First-principles data

Formula  Space group  Case  Method  Result
Hf2Ir3Pt3  Pmmm, no. 47  -  r2SCAN  EFG asymmetry parameter η at the Hf site 0.87
CuAl2S4  I-42m, no. 121  -  r2SCAN  EFG asymmetry parameter η at the S site 0.18; magnitude of the S quadrupole coupling constant 7.84 MHz; highest NQR transition frequency for S 3.94 MHz
Li2SrCu2As2  R-3m, no. 166  -  r2SCAN  EFG asymmetry parameter η at the Cu site 0.00; magnitude of the Cu quadrupole coupling constant 47.4 MHz; highest NQR transition frequency for Cu 23.7 MHz; EFG tensor eigenvalue Vzz for As -3.25 ×10²¹ V/m²; EFG asymmetry parameter η at the As site 0.00; magnitude of the As quadrupole coupling constant 24.5 MHz
MgTiCuIn  P4mm, no. 99  -  r2SCAN  EFG asymmetry parameter η at the Cu site 0.00; magnitude of the Cu quadrupole coupling constant 9.67 MHz; highest NQR transition frequency for Cu 4.83 MHz; EFG tensor eigenvalue Vzz for In -5.81 ×10²¹ V/m²; EFG asymmetry parameter η at the In site 0.00; magnitude of the In quadrupole coupling constant 109 MHz
ZrNiRh2  P4/mmm, no. 123  -  r2SCAN  EFG asymmetry parameter η at the Rh site 0.24
Cs4CaGe3Br12  Im-3m, no. 229  -  r2SCAN+rVV10  EFG asymmetry parameter η at the Ge site 0.00; magnitude of the Ge quadrupole coupling constant 6.70 MHz; highest NQR transition frequency for Ge 1.12 MHz
Na4TlCu3F12  Im-3, no. 204  -  r2SCAN+U  EFG asymmetry parameter η at the Cu site 0.05; magnitude of the Cu quadrupole coupling constant 86.9 MHz; highest NQR transition frequency for Cu 43.5 MHz; EFG tensor eigenvalue Vzz for F 12.4 ×10²¹ V/m²; EFG asymmetry parameter η at the F site 0.13
CeHfFe2H6  R-3m, no. 166  57Fe nuclear gamma resonance (NGR) spectrum  r2SCAN  EFG asymmetry parameter η at the Fe site 0.00
ZrTi2H4  Fd-3m, no. 227  -  r2SCAN  EFG asymmetry parameter η at the H site 0.00; magnitude of the H quadrupole coupling constant 0.020 MHz; highest NQR transition frequency for H 0.015 MHz
TaIr2Zn  I4/mmm  -  r2SCAN  EFG asymmetry parameter η at the Ta site 0.00; EFG tensor eigenvalue Vzz for Zn 0.16 ×10²¹ V/m²; EFG asymmetry parameter η at the Zn site 0.00
ScMgMo  P4/nmm, no. 129  -  r2SCAN  EFG asymmetry parameter η at the Mo site 0.00; magnitude of the Mo quadrupole coupling constant 2.99 MHz; highest NQR transition frequency for Mo 0.896 MHz
HfPt2Au  P4/mmm, no. 123  -  r2SCAN  EFG asymmetry parameter η at the Hf site 0.00